1. Zr4IrPt in P4/mcc, (101) surface, 8.4 Å film: r2SCAN+SOC (remark: doubtful: it includes the strain energy of another functional's geometry) E_surf 1.84 J m⁻²